First-principles data

Calculations on La3PdIn11 (P4/mmm) with DFT-r2SCAN yield a PDOS(E_F) of lanthanum 5d orbitals per eV per atom of La of 0.53, a PDOS(E_F) of lanthanum 4f orbitals per eV per atom of La of 0.14, a PDOS(E_F) of palladium 4d orbitals per eV per atom of Pd of 0.20, a PDOS(E_F) of indium 5s orbitals per eV per atom of In of 0.089 and a PDOS(E_F) of indium 5p orbitals per eV per atom of In of 0.29.

With r2SCAN+rVV10, we obtain for a film of Cu2CdGeTe4(110) (I-42m) on TiS3(001) (P21/m) a work of separation per unit area of 0.31 J m⁻², a minimum atom–atom distance between film and substrate of 2.24 angstrom and an interface dipole potential of -0.17 eV.

Calculations on K3NaTh2Se6 (C2/m) with r2SCAN+rVV10 yield a 3p orbital population per K atom (occupied states) of 6.0, a VBM-referenced center of mass of the occupied K 3p partial DOS of -13.08 eV, a 6d orbital population per Th atom (occupied states) of 2.3, a 5f orbital population per Th atom (occupied states) of 0.6, a VBM-referenced center of mass of the occupied Th 5f partial DOS of -1.04 eV and a 4p orbital population per Se atom (occupied states) of 4.8.

Calculations on a film of NbIr3(111) (Pm-3m) on AlN(11-20) (P63mc) with r2SCAN+rVV10 yield a minimum atom–atom distance between film and substrate of 2.06 angstrom and an interface dipole potential of 1.01 eV.

Calculations on ZnHfO3 (R-3, #148) with DFT-PBEsol yield a G_H of 41.05 GPa, an aggregate Young's modulus Y (VRH) of 114.0 GPa, an elastic constant C11 of 304.6 GPa, an elastic constant C12 of 170.9 GPa and an elastic constant C13 of 102.6 GPa.

With r2SCAN+U with independent particles and r2SCAN+U's gap, we obtain for La2NiMnO6 (P21/c, #14) (gap: own, wavelength: 413, thickness: 200) a spread in the absorption edge across light polarizations of 0.02 eV, an optical absorption coefficient α at 413 nm of 25.50 per μm, a theoretical maximum solar cell efficiency for a film 200 nm thick of 10.4 % and an ion-clamped dielectric constant within the independent-particle approximation (IPA) of 6.43.

With DFT-r2SCAN, we obtain for orthorhombic Bi2MoO6 a P_sp of 82.9 μC cm⁻², an upper-bound estimate of the polarization reversal barrier E_b of 56.4 meV atom⁻¹, a polar double-well depth (upper bound) of 56.4 meV atom⁻¹, an upper limit on the intrinsic ferroelectric switching field E_sw of 12.5 MV/cm and an E_nonpolar − E_polar of 56.4 meV atom⁻¹.

With DFT-r2SCAN, we obtain for Na5CuO2Te (P4/mmm) a formation enthalpy of -1.23 eV per atom.

Calculations on Li3YAs2 (P-3m1, #164) with DFT-r2SCAN yield an EPC constant λ at an n-type doping level of 0.1 electrons/atom (r2SCAN) of 0.29, a r2SCAN logarithmically averaged phonon energy ħω_log with 0.1 added electrons per atom of 16.7 meV, a r2SCAN-based critical temperature for superconductivity in anisotropic theory under n-type doping of 0.1 electrons per atom of 0.0 K and a T_c at 0.1 e/atom electron doping (r2SCAN) of 0.0 K.

Calculations on Y2FeCo3 (P63/mmc) with DFT-r2SCAN yield an interband part of Im ε(ω) at a photon energy of 0.5 eV of 61, an interband part of Im ε(ω) at a photon energy of 0.75 eV of 44, an interband part of Im ε(ω) at a photon energy of 1 eV of 43, an interband part of Im ε(ω) at a photon energy of 1.25 eV of 37, an interband part of Im ε(ω) at a photon energy of 1.5 eV of 31 and an interband part of Im ε(ω) at a photon energy of 2 eV of 22.

Calculations on CdPo (F-43m, #216) with HSE06+D3 yield a calculated energy band gap of 0.27 eV.

With DD-r2SCANH with spin-orbit coupling, we obtain for ordered CdSe0.5S0.5 (P3m1, #156) a calculated energy band gap of 2.07 eV.